DFT results

[DFT-r2SCAN] Pd3Rh2Sc4 (P-3m1): spectral width of the hyperbolic regime = 0.00 eV, mean interband ε″ (800–2500 nm) = 40
[DFT-r2SCAN] FeLaNi4 (P-6m2): spectral width of the hyperbolic regime = 0.00 eV, mean interband ε″ (800–2500 nm) = 45
[DFT-r2SCAN] Mo3Zr (P4/mmm): spectral width of the hyperbolic regime = 0.00 eV, mean interband ε″ (800–2500 nm) = 36
[DFT-r2SCAN] AgSc2Zn3 (Fmmm): spectral width of the hyperbolic regime = 0.00 eV, mean interband ε″ (800–2500 nm) = 31
[DFT-r2SCAN] CrFe (Cmme): spectral width of the hyperbolic regime = 0.00 eV, mean interband ε″ (800–2500 nm) = 61
[DFT-r2SCAN] La2NiCuZn4 (Amm2): spectral width of the hyperbolic regime = 0.00 eV, mean interband ε″ (800–2500 nm) = 37
[DFT-r2SCAN] NiPd5 (P4/mmm): spectral width of the hyperbolic regime = 0.00 eV, mean interband ε″ (800–2500 nm) = 46
[DFT-r2SCAN] CaGe3Rh (Cmmm): spectral width of the hyperbolic regime = 0.00 eV, mean interband ε″ (800–2500 nm) = 29
[DFT-r2SCAN] RhPtBi2 (P-3m1): spectral width of the hyperbolic regime = 0.00 eV, mean interband ε″ (800–2500 nm) = 45
[DFT-r2SCAN] Mo3Si3Ti2 (Ibam): spectral width of the hyperbolic regime = 0.00 eV, mean interband ε″ (800–2500 nm) = 50
[DFT-r2SCAN] Ca3Pd4Zn2 (C2/m): spectral width of the hyperbolic regime = 0.00 eV, mean interband ε″ (800–2500 nm) = 28